{"formula": "Ga₃Ta₂Sc₄N₃", "sg": "C2/c", "xc": "r2SCAN meta-GGA", "cell volume V [Å³]": 717.1, "number of formula units Z": 4}
{"formula": "TlZn2F5", "sg": "Cmcm", "xc": "r2SCAN meta-GGA", "cell volume (Z = 4) [Å³]": 449.9}
{"formula": "L12 Ni₃Mn", "sg": "Pm3̄m", "xc": "DFT (PBEsol)", "conventional cell volume (Z = 1) [Å³]": 43.02}
{"formula": "orthorhombic lithium copper vanadate", "xc": "PBE+D3", "volume of the unit cell (Z = 4) [Å³]": 285.9, "volume per atom [Å³]": 10.21}
{"formula": "MgSrBaTeO₆", "sg": "F4̄3m", "xc": "r2SCAN meta-GGA", "volume of the conventional unit cell (40 atoms) [Å³]": 518.8}
{"formula": "ScTa4C5", "sg": "I4/m", "xc": "DFT (PBE)", "unit-cell volume [Å³]": 226.4, "number of atoms in the cell": 20}
{"formula": "BiGa₂As", "sg": "P4̄m2", "xc": "r2SCAN meta-GGA", "conventional cell volume [Å³]": 108.6, "number of atoms in the cell": 4}
{"formula": "ordered Sn₀.₂₅Si₀.₇₅", "sg": "P4̄m2", "xc": "MS-PBEl", "conventional cell volume (4 atoms) [Å³]": 94.43, "volume per atom [Å³]": 23.61}
{"formula": "MoWN4", "sg": "P-6m2", "xc": "CHGNet 0.3.0 (machine-learned potential)", "cell volume V [Å³]": 116.5, "number of atoms in the cell": 12, "volume per atom [Å³]": 9.711}
{"formula": "In3GaBi4", "sg": "P-43m", "xc": "r2SCAN+rVV10", "volume of the conventional unit cell [Å³]": 259.3, "number of formula units Z": 1, "volume per atom [Å³]": 32.41}
{"formula": "Cu₃RbTeSe", "sg": "P3m1", "xc": "rSCAN", "unit-cell volume (Z = 1) [Å³]": 175.1, "volume per atom [Å³]": 29.19}
{"formula": "ZrGeSi₂O₈", "sg": "C2", "xc": "rigid-ion Morse (force field)", "conventional cell volume [Å³]": 386.5, "number of atoms in the cell": 24}
{"formula": "Mo₂O₆·H₂O", "sg": "R3", "xc": "r2SCAN+rVV10", "cell volume V (hexagonal axes, 99 atoms) [Å³]": 1313}
{"formula": "CaLa₂S₄ (calcium lanthanum sulfide)", "sg": "I4̄2d", "xc": "r2SCAN+rVV10", "volume of the conventional unit cell (28 atoms) [Å³]": 650.4}
{"formula": "InB₄P₄Sb", "sg": "R3m", "xc": "PET-OMAD-S (machine-learned potential)", "unit cell volume (hexagonal axes, 30 atoms) [Å³]": 455.3, "volume per atom [Å³]": 15.18}
{"formula": "Ga4P3Sb", "sg": "R3m", "xc": "PET-OMAD-S (machine-learned potential)", "cell volume (hexagonal axes, 24 atoms) [Å³]": 527.5}
{"formula": "GaYTe", "sg": "P4/nmm", "xc": "r2SCAN+rVV10", "unit cell volume (6 atoms) [Å³]": 154.3}
{"formula": "ordered MgTe₀.₃₇₅S₀.₁₂₅Se₀.₅", "sg": "R3̄m", "xc": "PET-OMAD-S (machine-learned potential)", "unit cell volume (hexagonal axes, 48 atoms) [Å³]": 1053}
{"formula": "ordered ScPt₅Sb₀.₅As₀.₅", "sg": "I4/mmm", "xc": "MACE-MPA-0 (machine-learned potential)", "unit cell volume [Å³]": 480.6, "number of atoms in the cell": 28}
{"formula": "LaTiSi2", "sg": "Pmn21", "xc": "PET-OMat-S (machine-learned potential)", "volume of the unit cell (8 atoms) [Å³]": 157.9}
{"formula": "In₂BAl₂N₅", "sg": "R3m", "xc": "DFT (PBE)", "unit cell volume (hexagonal axes) [Å³]": 354.0, "number of formula units Z": 3}
{"formula": "PdBa", "sg": "Pm3̄m", "xc": "r2SCAN meta-GGA", "unit cell volume (Z = 1) [Å³]": 58.00}
{"formula": "Co₂Nb", "sg": "Fd3̄m", "xc": "revTPSS", "unit cell volume [Å³]": 296.7, "number of atoms in the cell": 24}
{"formula": "HgCd₂MgSeTe₃", "sg": "Cm", "xc": "DFT (PBEsol)", "volume of the conventional unit cell [Å³]": 519.5, "number of formula units Z": 2}
{"formula": "ordered Mg₀.₅Hg₀.₅Te₀.₂₅Se₀.₇₅", "sg": "Pm", "xc": "PET-OMAD-S (machine-learned potential)", "unit cell volume (8 atoms) [Å³]": 232.2, "volume per atom [Å³]": 29.02}
{"formula": "Ru₂CaGeAs", "sg": "I4mm", "xc": "r2SCAN+rVV10", "unit-cell volume [Å³]": 177.8, "number of atoms in the cell": 10, "volume per atom [Å³]": 17.78}
{"formula": "InMnYBr₆", "sg": "P3̄1c", "xc": "r2SCAN+U+rVV10", "unit-cell volume [Å³]": 602.3, "number of formula units Z": 2}
{"formula": "Ta2InB", "sg": "P63/mmc", "xc": "r2SCAN meta-GGA", "unit cell volume [Å³]": 129.7, "number of atoms in the cell": 8}
{"formula": "Ti₃SiN", "sg": "Cmcm", "xc": "DFT-LDA", "unit-cell volume (Z = 4) [Å³]": 249.2}
{"formula": "AuV₂", "sg": "C2/m", "xc": "PET-OMat-S (machine-learned potential)", "cell volume (12 atoms) [Å³]": 178.7}
{"formula": "Pb₅Pt₃Cs₂", "sg": "R3̄m", "xc": "DFT (PBE)", "unit-cell volume (hexagonal axes) [Å³]": 1236, "number of atoms in the cell": 30}
{"formula": "RuTa₂ZrBa₄O₁₂", "sg": "R3̄m", "xc": "MACE-MPA-0 (machine-learned potential)", "cell volume (hexagonal axes) [Å³]": 902.0, "number of atoms in the cell": 60}